First-principles data

BiCr$_{2}$WO$_{8}$ in Cmmm; r2SCAN+U; energy above the ground-state hull 122 meV atom⁻¹; total density of states (TDOS) at E$_{F}$ 0.09 per eV per atom; bare Sommerfeld coefficient 2.6 mJ/(mol K²); ρ$_{calc}$ 7.56 g/cm³; DOS at the Fermi level (SOC included) 0.09 per eV per atom
Y$_{2}$Ir$_{3}$Zn in R-3m; r2SCAN meta-GGA; energy above the ground-state hull 27 meV atom⁻¹; energy of cohesion 5.96 eV per atom; total density of states (TDOS) at E$_{F}$ 0.64 per eV per atom; bare Sommerfeld coefficient 9.00 mJ/(mol K²); ρ$_{calc}$ 12.81 g/cm³; formation energy E$_{f}$ calculated with spin–orbit coupling (SOC) -0.782 eV per atom
La$_{5}$Si$_{3}$C in P6$_{3}$/mcm; r2SCAN meta-GGA; energy above the ground-state hull 101 meV atom⁻¹; energy of cohesion 5.15 eV per atom; total density of states (TDOS) at E$_{F}$ 0.96 per eV per atom; bare Sommerfeld coefficient 20.34 mJ/(mol K²); ρ$_{calc}$ 5.39 g/cm³
Co$_{2}$Ni$_{3}$Pt$_{2}$ in C2/m; r2SCAN meta-GGA; energy above the ground-state hull 20 meV atom⁻¹; energy of cohesion 5.06 eV per atom; total density of states (TDOS) at E$_{F}$ 0.73 per eV per atom; bare Sommerfeld coefficient 12.11 mJ/(mol K²); ρ$_{calc}$ 13.35 g/cm³; formation energy E$_{f}$ calculated with spin–orbit coupling (SOC) -0.088 eV per atom
ZrTiCuGa in F-43m; r2SCAN meta-GGA; energy above the ground-state hull 104 meV atom⁻¹; energy of cohesion 4.61 eV per atom; total density of states (TDOS) at E$_{F}$ 0.37 per eV per atom; bare Sommerfeld coefficient 3.52 mJ/(mol K²); ρ$_{calc}$ 6.81 g/cm³
Ta$_{4}$Nb$_{3}$ in P6/mmm, biaxial ε$_{∥}$ = -3.6%, (0001) plane; PBEsol+DMFT; γ$_{el}$ 11.424 mJ/(mol K²)
CaFeGa$_{4}$ in Pmma; r2SCAN meta-GGA; energy above the ground-state hull 97 meV atom⁻¹; energy of cohesion 3.29 eV per atom; total density of states (TDOS) at E$_{F}$ 0.29 per eV per atom; bare Sommerfeld coefficient 4.14 mJ/(mol K²); ρ$_{calc}$ 5.93 g/cm³
MgMn3Fe3P4 in P-6m2; r2SCAN meta-GGA; energy above the ground-state hull 134 meV atom⁻¹; energy of cohesion 3.98 eV per atom; total density of states (TDOS) at E$_{F}$ 0.41 per eV per atom; bare Sommerfeld coefficient 10.6 mJ/(mol K²); ρ$_{calc}$ 5.71 g/cm³
amorphous Ti61Ta33Nb6 oxide; r2SCAN+rVV10 (remark: a learned potential made the glass); vibrational entropy (300 K) 2.23 k_B per atom; zero-point energy (ZPE) 73.5 meV atom⁻¹
ZrCo2Ni4 in I4/mmm, (101) surface, 11.0 Å film; PBEsol+DMFT; γ$_{el}$ 77.70 mJ/(mol K²)
CaHoCd4 in P6/mmm; r2SCAN, harmonic; upper-to-lower edge frequency ratio of the lowest phonon band gap (r2SCAN, 1 if no gap) 1; ZPVE (r²SCAN) 18.6 meV atom⁻¹; vibrational entropy S$_{vib}$ at 298 K (r2SCAN) 273.6 J/(mol K)
V2RhPd in P4/mmm; r2SCAN meta-GGA; energy above the ground-state hull 70 meV atom⁻¹; energy of cohesion 5.03 eV per atom; total density of states (TDOS) at E$_{F}$ 0.81 per eV per atom; bare Sommerfeld coefficient 7.60 mJ/(mol K²); ρ$_{calc}$ 9.38 g/cm³